r2SCAN+U, at the excited state's structure predicts that YAl3Se6 [P-31c] has a depth of the Ce³⁺ 5d level below the conduction band minimum of 0.49 eV.